crystal & space group & system & method & remark & result \\
\hline
BaClO2Sb & Cmcm, No. 63 & T = 300 K & r2SCAN meta-GGA & - & lattice thermal conductivity (a) 3.0 W/(m K); lattice thermal conductivity (b) 1.8 W/(m K); lattice thermal conductivity (c) 7.3 W/(m K) \\
BCl6Sc4 & Pbam, No. 55 & T = 300 K & r2SCAN meta-GGA & metallic, and in good metals electrons carry most of the heat; the lattice part leaves out scattering by electrons, so may be too high & lattice thermal conductivity (a) 2.1 W/(m K); lattice thermal conductivity (b) 2.2 W/(m K); lattice thermal conductivity (c) 9.6 W/(m K) \\
BaGeSiS4 & P21/m & at 600 K & r²SCAN+rVV10 & - & lattice thermal conductivity (a) 0.89 W/(m K); lattice thermal conductivity (b) 1.4 W/(m K); lattice thermal conductivity (c) 0.72 W/(m K) \\
Mg3MoN3 & Cmcm & at 300 K & r2SCAN meta-GGA & - & lattice thermal conductivity (a) 9.5 W/(m K); lattice thermal conductivity (b) 8.4 W/(m K); lattice thermal conductivity (c) 10 W/(m K) \\
Al6Fe & Cmcm, No. 63 & T = 600 K & r2SCAN meta-GGA & metallic, and in good metals electrons carry most of the heat; by r2SCAN, their part is 18 W/(m K) at 300 K; the lattice part leaves out scattering by electrons, so may be too high & lattice thermal conductivity (a) 2.6 W/(m K); lattice thermal conductivity (b) 2.3 W/(m K); lattice thermal conductivity (c) 2.0 W/(m K) \\
B2C2Mg & Cmce, No. 64 & T = 300 K & r2SCAN meta-GGA & - & lattice thermal conductivity 26 W/(m K); isotopically pure lattice thermal conductivity 29 W/(m K); lattice thermal conductivity in 100 nm grains 18 W/(m K); lattice thermal diffusivity 12 mm²/s; isochoric heat capacity 2.19 MJ/(m³ K); heat capacity weighted anharmonic linewidth percent of frequency 0.74 \\
N2O3Zr3 & Cmc2_1, No. 36 & T = 300 K & r2SCAN meta-GGA & - & lattice thermal conductivity (a) 11 W/(m K); lattice thermal conductivity (b) 8.1 W/(m K); lattice thermal conductivity (c) 11 W/(m K) \\
AgAl5Te8 & P-42m, No. 111 & T = 600 K & r²SCAN+rVV10 & - & lattice thermal conductivity 1.3 W/(m K); isotopically pure lattice thermal conductivity 1.3 W/(m K); lattice thermal conductivity in 100 nm grains 1.0 W/(m K); lattice thermal diffusivity 0.98 mm²/s; isochoric heat capacity 1.31 MJ/(m³ K); heat capacity weighted anharmonic linewidth percent of frequency 2.8 \\